Calculated properties

PET-OMat-S (machine-learned potential) predicts that YRu3AlP [No. 187] has a unit cell volume of 98.31 Å³ and a number of atoms in the cell of 6.

MACE-MPA-0 (machine-learned potential) predicts that Cr3PtN [Pm-3m] (remark: not the ground state) has a unit cell volume (Z = 1) of 56.07 Å³.

CHGNet 0.3.0 (machine-learned potential) predicts that WMo [No. 74] has a unit cell volume of 128.5 Å³, a number of formula units Z of 4 and a volume per atom of 16.06 Å³.

PBEsol predicts that Ra2Mg4Se3S3 [No. 5] has a cell volume V of 597.1 Å³ and a number of formula units Z of 2.

PET-MAD-S 1.6 (machine-learned potential) predicts that Ca2Au3 [P-3m1] has a cell volume (5 atoms) of 127.0 Å³.

r²SCAN predicts that T2-phase Nb5GeB2 has a cell volume of 461.4 Å³, a number of atoms in the cell of 32 and a volume per atom of 14.42 Å³.

r²SCAN predicts that Ba3VO5 [No. 130] has a unit cell volume of 632.5 Å³, a number of atoms in the cell of 36 and a volume per atom of 17.57 Å³.

r²SCAN predicts that Fe3Si4 [No. 12] has a cell volume of 183.4 Å³ and a number of formula units Z of 2.

BEEF-vdW gives LaPdInGa2 [No. 44] a volume of the unit cell of 225.2 Å³ and a number of formula units Z of 2.

SevenNet-l3i5 (machine-learned potential) predicts that α-GeTe [R3m] has a unit cell volume (hexagonal axes) of 170.6 Å³ and a number of formula units Z of 3.

WC gives vacancy-ordered double perovskite Cs2SnCl6 a volume of the unit cell of 1122 Å³ and a number of formula units Z of 4.

r²SCAN+U predicts that Fe3InRh2O9 [No. 167] has a unit cell volume (hexagonal axes, 90 atoms) of 999.0 Å³.

r²SCAN gives CoTi2WN5 [P-1] a conventional cell volume (18 atoms) of 189.7 Å³.

r²SCAN gives MgTiAg4 [Cmmm] a volume of the conventional unit cell (Z = 2) of 205.3 Å³.

SG4 predicts that MgGeN2 [No. 122] has a cell volume V (16 atoms) of 187.0 Å³ and a volume per atom of 11.69 Å³.

PET-OMat-S (machine-learned potential) predicts that MgNiO2 [No. 47] has a cell volume V (Z = 1) of 38.10 Å³.

PBEsol predicts that PtNi3Al4 [P4/mmm] has a unit cell volume (8 atoms) of 99.04 Å³.

PBEsol gives GaNbO4 [P-4m2] a cell volume V (6 atoms) of 60.97 Å³.

r²SCAN+rVV10 gives K5HBr4 [No. 139] a cell volume (20 atoms) of 667.4 Å³ and a volume per atom of 33.37 Å³.

r²SCAN+SOC gives HfAu2Al [No. 194] a cell volume (8 atoms) of 144.6 Å³.

PBEsol gives LiCuZr4Sb6 [No. 121] a unit cell volume of 522.3 Å³ and a number of atoms in the cell of 24.

SevenNet-0 (machine-learned potential) gives Hf2ZrTi3H6 [No. 6] a volume of the unit cell of 136.8 Å³ and a number of atoms in the cell of 12.

r²SCAN+rVV10 gives In4As2Se3 [No. 187] a unit-cell volume of 255.2 Å³, a number of formula units Z of 1 and a volume per atom of 28.35 Å³.

PBEsol gives TiCoCu2 [No. 69] a cell volume (16 atoms) of 188.4 Å³ and a volume per atom of 11.78 Å³.